Calculated properties

HSE06 predicts that OS2Y2 (0 0 1) [P2_1/c, no. 14] (6.7 Å thick film) has a surface electron affinity χ of 3.14 eV.

r2SCAN gives ZnAgCl3 [P-31m] a wavenumber of the lowest-lying optical phonon at the Brillouin zone centre (negative if imaginary) of 21.13 cm⁻¹, an average ε_∞ of 3.679, a long-wavelength refractive index n_∞ averaged over polarisation directions of 1.918 and a double refraction (n_e − n_o) of -0.128.

r²SCAN+rVV10 shifted to the HSE06 gap gives Cl2O6S2Zn [P-3, no. 147] a long-wavelength index of refraction of 1.61, an ion-clamped dielectric constant of 2.58, an index of refraction n for 589 nm light of 1.62, a birefringence in the long-wavelength limit of 0.123, a birefringence at 589 nm of 0.134 and an Abbe number V_d of 53.

r²SCAN with hybrid band edges predicts that the 4H-SiC/a-Si0.6Sc0.4O1.8 interface (remark: a learned potential made the glass) has a ΔE_v (barrier for holes from the semiconductor into the insulator) of 2.699 eV.

r2SCAN predicts that a Hg substitutional on Al in double perovskite AlO6Sr2Ta [Fm-3m, no. 225] (on 1 of 4 sublattice sites) has an a of 7.915 Å, a mean distance between the dopant and its 6 nearest neighbours of 2.142 Å and a ΔV/V (per-atom volumes) of 4.740 %.

r²SCAN+rVV10 gives the 119Sn Mössbauer spectrum of Br4HgSnTl2 [C2/m, no. 12] a δ_IS (Sn, rel. to CaSnO3 or SnO2) of 4.22 mm/s, a Sn Mössbauer ΔE_Q of 0.29 mm/s, an electric field gradient V_zz at Sn of 3.05 ×10²¹ V/m² and an EFG asymmetry (Sn) of 0.98.

r²SCAN+rVV10 predicts that Ag2K2NpSe4 [C2/m, no. 12] has a magnetization M of 0.00 μB per atom.

r2SCAN gives FePt2Rh [Cmmm, no. 65] a Fe 3d contribution to N(E_F) in states per eV per Fe atom of 0.69, a Rh 4d contribution to N(E_F) in states per eV per Rh atom of 1.20 and a Pt 5d contribution to N(E_F) in states per eV per Pt atom of 0.56.

HSEsol gives AuIn2SbSn2 (11-20) [R-3m, no. 166] (8.1 Å thick film) a computed energy band gap of 0.00 eV.

mBEEF gives a neutral Ni-site vacancy in HfMgNi4 [F-43m, no. 216] (supercell size: 24 atoms, reference: pure elements) (remark: doubtful: it includes the strain energy of another functional's geometry) a defect formation enthalpy ΔH_f of 2.10 eV.

r2SCAN predicts that YS2 [C2/m] (at 600 K) has a size of cubic forces relative to harmonic forces in per cent for classical thermal motion of 25, a four-phonon scattering as a percentage of all scattering of heat-carrying phonons of 8 and a Wigner coherence term as a percentage of total κ_L of 5.

r²SCAN+rVV10 with HSE06 band edges predicts that ZrS2 on WSSe has a ΔE_c (top layer relative to the bottom layer) of -1.63 eV.

r²SCAN+D3(BJ) predicts that CsI6InRb2 [R3, no. 146] (keeping the CsRb2YI6 lattice) has a computed lowest direct bandgap of 2.316 eV.

r2SCAN predicts that Ir3Si [I4/mcm, no. 140] has a bare conduction-electron plasma energy E_p of 2.60 eV, a minimum principal-axis bare plasma energy ħω_p,min of 2.50 eV, a solar-weighted absorptance of an optically thick sample of 43 %, a visible transmittance T_vis at a film thickness of 10 nm of 13 %, a spectral extent of optical hyperbolicity of 0.00 eV and an absorptive part ε_2 of the interband dielectric function averaged from 800 to 2500 nm of 38.

r²SCAN+rVV10 gives Pmn21 Cu3AsS4(010) on P-3m1 Ge2Sb2Te5(0001) a work per unit area to separate the interface into two free surfaces of 0.309 J/m^2, a shortest interatomic distance across the interface of 3.41 Å and an interfacial dipole shift of 0.277 eV.

r2SCAN predicts that Ca3Ni8Y [R3m, no. 160] has a D(E_F) of 0.94 per eV per atom.

PBEsol gives O5PSb [P4/nmm, no. 129] an enthalpy of formation of -1.75 eV atom⁻¹.

r2SCAN predicts that Br2H4NRb [I4_1/amd, no. 141] has an occupation n_4p per Br atom of 5.8 and a bromine 4p band centre (filled states only, valence band top at zero) of -0.36 eV.

PBEsol predicts that PtRhTa [P6_3/mmc, no. 194] has an enthalpy of formation of -0.56 eV atom⁻¹.

r²SCAN+U gives AuCoMn2O6 (0 0 1) [C2/m, no. 12] (on: cation) (remark: with the NH3 split) a cation-site NH3 adsorption energy of -3.19 eV.

r2SCAN predicts that CaCuIn2 [Cmcm] has a single-crystal elastic constant C44 of 39.1 GPa, a single-crystal elastic constant C55 of 54.4 GPa and a single-crystal elastic constant C66 of 27.6 GPa.

HSE06 gives C6H6O2S [P2_1/c, no. 14] a computed smallest direct band-gap energy E_g,dir of 3.10 eV and a computed energy gap including spin-orbit interaction of 3.06 eV.

r2SCAN gives Fe4WZn [F-43m, no. 216] an ω_p of 3.01 eV, a v_F,rms of 2.86 ×10⁵ m/s, an interconnect figure of merit ρλ of 17.2 ×10⁻¹⁶ Ω m² and a transport spin polarization of 2 %.

PBEsol gives orthorhombic GdO3Sc (ε_[001] = -1%, uniaxial) a wavenumber of the lowest-lying optical phonon at the Brillouin zone centre (negative if imaginary) of 82.05 cm⁻¹.

HSE06+BSE gives LaAgF4 [P4/mmm] (remark: doubtful) a binding energy E_b of the lowest-energy direct exciton of 2.104 eV.

r²SCAN+U predicts that β-MnO2 [P4_2/mnm, no. 136] has a % change in a per 1% change in cell volume of 0.37 and a percentage change in lattice constant c for a volume change of 1% of 0.26.

r2SCAN predicts that CPbY3 [Pm-3m, no. 221] (-0.8% (110) biaxial strain) has a mass density of 6.907 g/cm³, an avg. NN distance r_NN of 2.642 Å, a shortest Y–neighbor distance in the first coordination shell of 2.434 Å, a maximum first-shell bond length around yttrium of 2.449 Å and a strain perpendicular to the (110) plane of 0.406 %.

r²SCAN+rVV10 gives INbSe [R3m, no. 160] an E_hull of 0.0 meV/atom, a cohesive energy of 4.56 eV atom⁻¹, a mass density of 6.24 g/cm³ and a SOC-corrected formation energy of -0.904 eV atom⁻¹.

r2SCAN predicts that CaInF5 [Immm] has a c-axis hole mass m_h,c of 1.8 m₀, a hole effective mass along the b axis of 1.9 m₀ and a hole effective mass along the a axis of 26 m₀.

r²SCAN+U, scaled to measurement gives ZnBeSi2N4 [I-4] a Mn²⁺ emission energy (r2SCAN+U) of 2.08 eV.

r²SCAN on a learned potential's paths gives W diffusion via vacancies in D03 TaW3 (path: the easiest) an E_m of 3.15 eV.

r²SCAN with HSE06 band edges predicts that H at an interstitial site in BiRhSe [P2_13, no. 198] has a (+/0) level relative to the valence band maximum of 0.68 eV and a (+/0) level's depth below the conduction band minimum of 0.02 eV.